DFT results

## MoPtRhRu [Pmmm, No. 47]
r²SCAN results
elastic constant C44: 204 GPa
elastic constant C55: 202 GPa
elastic constant C66: 201 GPa

## YB₄(110) deposited on CaF₂(111)
r²SCAN+rVV10 results
remark: this method failed a lab check: work of separation
ideal work of separation (W_sep): 0.85 J/m²